Calculated properties

Crystal & Space group & Method & Result & observed \\
\hline
barium manganate(V) (Ba$_3$Mn$_2$O$_8$) & R$\bar{3}$m & DFT-r2SCAN & shear modulus μ 35 GPa; elastic modulus 91 GPa & - \\
NiAuSn4 & P4/mmm & DFT-r2SCAN & shear modulus μ 14.9 GPa; elastic modulus 42.3 GPa; Poisson ratio 0.41; theoretical density 8.88 g/cm^3; bulk modulus −V(∂P/∂V) 81.4 GPa; universal anisotropy 2.5 & - \\
strontium zirconium nitride (SrZr$_3$N$_4$) & P6$_3$/mmc & DFT-r2SCAN & shear modulus μ 137 GPa; elastic modulus 336 GPa; Poisson ratio 0.23; theoretical density 6.57 g/cm^3; bulk modulus −V(∂P/∂V) 204 GPa; universal anisotropy 0.01 & - \\
lanthanum scandium oxide (La$_9$Sc$_7$O$_{24}$) & P$\bar{1}$ & DFT-r2SCAN & shear modulus μ 73 GPa; elastic modulus 189 GPa & - \\
intermetallic LaNi$_4$Al$_8$ & I4/mmm & DFT-r2SCAN & shear modulus μ 88.1 GPa; elastic modulus 215 GPa; Poisson ratio 0.22; theoretical density 5.13 g/cm^3; bulk modulus −V(∂P/∂V) 128 GPa; universal anisotropy 0.14 & - \\
intermetallic YSc$_2$MgRh$_4$ & R$\bar{3}$m & DFT-r2SCAN & shear modulus μ 55.0 GPa; elastic modulus 145 GPa; Poisson ratio 0.32; theoretical density 7.54 g/cm^3; bulk modulus −V(∂P/∂V) 134 GPa; universal anisotropy 0.05 & - \\
sodium calcium arsenide (NaCaAs) & P4/nmm & DFT-r2SCAN & shear modulus μ 30 GPa; elastic modulus 73 GPa & - \\
calcium gallium telluride (CaGa$_2$Te$_4$) & I$\bar{4}$ & r2SCAN+rVV10 & shear modulus μ 11.1 GPa; elastic modulus 28.7 GPa; Poisson ratio 0.30; theoretical density 4.99 g/cm^3; bulk modulus −V(∂P/∂V) 20.0 GPa; universal anisotropy 2.0 & - \\
gallium niobate (GaNbO$_4$) & C2/m & DFT-r2SCAN & shear modulus μ 67 GPa; elastic modulus 180 GPa & - \\
GST124 (GeSb$_2$Te$_4$) & R3m & r2SCAN+rVV10 & shear modulus μ 18.1 GPa; elastic modulus 45.6 GPa; Poisson ratio 0.26; theoretical density 6.23 g/cm^3; bulk modulus −V(∂P/∂V) 30.5 GPa; universal anisotropy 0.74 & GeSb2Te4 (stable, layered, R-3m): density 6.467 g/cm³ (calculated from lattice parameters) \\
Y$_4$SbPSe$_2$ & P2/m & r2SCAN+rVV10 & shear modulus μ 50.2 GPa; elastic modulus 124 GPa; Poisson ratio 0.24; theoretical density 5.54 g/cm^3; bulk modulus −V(∂P/∂V) 79.6 GPa; universal anisotropy 0.93 & - \\
intermetallic Y$_2$MgAl$_3$ & P6$_3$/mmc & DFT-r2SCAN & shear modulus μ 50.6 GPa; elastic modulus 123 GPa; Poisson ratio 0.21; theoretical density 3.67 g/cm^3; bulk modulus −V(∂P/∂V) 71.5 GPa; universal anisotropy 0.08 & - \\